{"formula": "hcp Mg", "sg": "P63/mmc", "xc": "SevenNet-l3i5 (machine-learned potential)", "conventional cell volume [Å³]": 45.83, "number of atoms in the cell": 2}
{"formula": "BaAu2Zn9", "sg": "#141", "xc": "r²SCAN", "conventional cell volume [Å³]": 826.6, "number of formula units Z": 4, "volume per atom [Å³]": 17.22}
{"formula": "LaOCl", "sg": "#129", "xc": "PET-OMat-S (machine-learned potential)", "conventional cell volume (6 atoms) [Å³]": 119.1, "volume per atom [Å³]": 19.85}
{"formula": "CuTe5", "sg": "Cmcm", "xc": "r2SCAN+rVV10", "conventional cell volume (24 atoms) [Å³]": 686.9, "volume per atom [Å³]": 28.62}
{"formula": "TiCrP8", "sg": "#5", "xc": "r²SCAN", "remark": "doubtful", "conventional cell volume (Z = 2) [Å³]": 327.0}
{"formula": "Li4SiGeS6", "sg": "Cm", "xc": "PET-MAD-S 1.6 (machine-learned potential)", "conventional cell volume [Å³]": 473.8, "number of atoms in the cell": 24, "volume per atom [Å³]": 19.74}
{"formula": "BaSr5SSe3Te2", "sg": "#8", "xc": "SevenNet-0 (machine-learned potential)", "conventional cell volume [Å³]": 814.0, "number of atoms in the cell": 24, "volume per atom [Å³]": 33.92}
{"formula": "β-KBiSe2", "xc": "optB88-vdW", "conventional cell volume (hexagonal axes, 12 atoms) [Å³]": 366.4}
{"formula": "Hg3BeTe4", "sg": "#215", "xc": "r2SCAN+rVV10", "conventional cell volume (8 atoms) [Å³]": 250.1}
{"formula": "SrCa5Sn3", "sg": "#44", "xc": "r²SCAN", "conventional cell volume [Å³]": 665.1, "number of formula units Z": 2}
{"formula": "Mg2CdWO6", "sg": "R3", "xc": "r²SCAN", "conventional cell volume (hexagonal axes, 30 atoms) [Å³]": 340.5}
{"formula": "Mg2Hg3STe4", "sg": "#160", "xc": "PBEsol", "conventional cell volume (hexagonal axes) [Å³]": 963.8, "number of formula units Z": 3}